Simulation summary

[r2SCAN+rVV10, averaged at 300 K] Zr2N2ICl (R-3m, rhombohedral): mean hole effective mass m_h* = 0.74 mₑ